Calculated properties

| crystal | system | theory | remark | standard deviation of the vertical 0 → -1 trap level above the valence band edge, taken over sites [eV] |
|---|---|---|---|---|
| a-In2O3 | Mg atom occupying an In site (Mg_In) | hybrid DFT (HSE06) | this method missed its lab check; a learned potential made the glass; often inside a band | 0.39 |